Computed values

1. Zr4C2Sb (Cmcm, orthorhombic): r2SCAN Zr-4d N(E_F) per eV per Zr atom 0.45, C-2p N(E_F) per eV per C atom 0.062, Sb-5s N(E_F) per eV per Sb atom 0.004, Sb-5p N(E_F) per eV per Sb atom 0.041
2. MnNi2Zn (Fm-3m, cubic): r2SCAN magnetic moment at the Mn site 3.63 μB, magnetic moment at the Ni site 0.74 μB, magnetic moment at the Zn site -0.05 μB
3. CoNiCu (P3m1, trigonal), at 8 GPa: EAM (force field) atomic volume 10.8 Å³/atom
4. V2MoRe (Fm-3m): G0W0@r2SCAN G0W0 quasiparticle lifetime of electrons 2 eV above the Fermi level 13.7 fs, electron IMFP at 2 eV (G0W0) 5.5 nm, electron IMFP at 5 eV (G0W0) 1.3 nm, G0W0 hole lifetime at 2 eV 8.6 fs, inelastic scattering length of holes at 2 eV in the G0W0 approximation 3.5 nm
5. Mn2Ag2AsS6 (C2/m), C2/m order with 67% unlike pairs: MACE-MPA-0 (machine-learned potential) (remark: not the ground state) atomic volume 21.6 Å³/atom
6. Cd3(TeO3)2Br2 (C2/m): r2SCAN + SOC energy separation of the spin-split valence bands 0.00 meV, spin-splitting parameter α of the valence band 0.00 eV Å, conduction-band spin splitting 0.00 meV, CB spin-splitting coefficient α 0.00 eV Å
7. Zr8C2N3 (C2/m, monoclinic), (001) slab, top layer half a layer of N, then Zr: r2SCAN average surface stress (f_xx + f_yy)/2 (positive in tension) -1.0 N/m
8. SrNd2Ga2O7 (P42/mnm), (001) surface: r2SCAN surface energy per unit area 1.11 J/m2
9. Ni3Ga (Pm-3m): r2SCAN plasma energy 4.29 eV, rms electron group velocity at E_F 3.96 ×10⁵ m/s, interconnect figure of merit ρλ 11.8 ×10⁻¹⁶ Ω m², transport spin polarization P_t 4 %
10. Ag4SnP10 (R3m, rhombohedral): HSE06 + SOC σ/τ at zero doping and T = 300 K 0.61 ×10¹⁸ per Ω m s, σ/τ at zero doping and T = 600 K 1.6 ×10¹⁸ per Ω m s, σ/τ at zero doping and T = 900 K 2.9 ×10¹⁸ per Ω m s
11. ZrMoSe3Te (P3m1): r2SCAN+rVV10 density of states within about 0.2 eV of the Fermi energy 0.331 states/eV per atom
12. Sr4CaF10 (I4/m, tetragonal), hole carriers: HSE06 + SOC S (300 K, doping 1e+18 cm⁻³) 764 μV/K, S (300 K, doping 1e+19 cm⁻³) 566 μV/K, S (300 K, doping 1e+20 cm⁻³) 370 μV/K, S (300 K, doping 1e+21 cm⁻³) 187 μV/K